Calculated properties

Br solute in Al at 600 K by r²SCAN -> free energy of segregation to grain boundaries -1.57 eV, segregation energy at the deepest site -1.93 eV, volume added per dissolved atom 12.8 Å³
Ir solute in Cu at 600 K by r²SCAN -> free energy of segregation to grain boundaries -0.123 eV, segregation energy at the deepest site -0.261 eV, volume added per dissolved atom 3.79 Å³
Cd solute in Cu at 700 K by r²SCAN -> free energy of segregation to grain boundaries -0.491 eV, segregation energy at the deepest site -0.812 eV, volume added per dissolved atom 8.484 Å³
V in Cu at 800 K by r²SCAN -> free energy of segregation to grain boundaries -0.325 eV, segregation energy at the deepest site -0.405 eV, volume added per dissolved atom 3.91 Å³
Zn in Pt at 650 K by r²SCAN -> free energy of segregation to grain boundaries 0.086 eV, segregation energy at the deepest site -0.097 eV, volume added per dissolved atom -1.954 Å³